DFT-r2SCAN run on KZnInF6 (P-31c) finished: principal component of the electric field gradient at the fluorine site = -6.43 ×10²¹ V/m², quadrupole asymmetry parameter for fluorine = 0.92
DFT-r2SCAN run on tetragonal Co5Zn2AlB2 (P4/mbm, #127) finished: principal component of the electric field gradient at the zinc site = -0.92 ×10²¹ V/m², quadrupole asymmetry parameter for zinc = 0.23, magnitude of e²qQ/h at the Zn site = 2.70 MHz, highest ν_NQR(Zn) = 0.802 MHz, principal component of the electric field gradient at the aluminum site = -0.09 ×10²¹ V/m², quadrupole asymmetry parameter for aluminum = 0.00